DFT results

formula, space group, functional, result
monoclinic Cs₃K₉B₂₄O₄₀Br₄, Cm, DFT-r2SCAN, unit cell volume (160 atoms) 2160 Å³; volume per atom 13.50 Å³
monoclinic Sn₂GeSi₁₁C₂, Cm, MACE-MPA-0 (machine-learned potential), unit-cell volume 610.4 Å³; number of formula units Z 2; volume per atom 19.07 Å³
orthorhombic CsLiTlAsO₄, Cmc2₁, r²SCAN+rVV10, cell volume (32 atoms) 555.5 Å³
tetragonal ordered Mg₀.₇₅Zn₀.₂₅Se, P4/mmm, optB88-vdW, unit-cell volume (8 atoms) 164.8 Å³
orthorhombic MgInB₂C₂, Pmm2, revTPSS, unit-cell volume (6 atoms) 70.05 Å³
trigonal TiCuAl, P3m1, DFT-PBE, unit-cell volume 45.00 Å³; number of atoms in the cell 3
tetragonal Mn₂TaO₆, P4₂/mnm, DFT-r2SCAN, cell volume (18 atoms) 185.8 Å³; volume per atom 10.32 Å³
orthorhombic Rh₂CoAl₃, Cmmm, DFT-r2SCAN, cell volume V (Z = 2) 151.2 Å³
MoSi2-type Ti₂Pd, I4/mmm, DFT (LDA), volume of the conventional unit cell (6 atoms) 90.36 Å³
orthorhombic YAgSSe, Cmm2, r²SCAN+SOC, volume of the conventional unit cell 371.0 Å³; number of formula units Z 4; volume per atom 23.19 Å³
hexagonal Nb₄InC₂Se, P6̄m2, SevenNet-l3i5 (machine-learned potential), volume of the unit cell (Z = 1) 124.2 Å³
orthorhombic Hf₂N₂BrI, Pmm2, HSE06+D3(BJ), cell volume V 128.3 Å³; number of formula units Z 1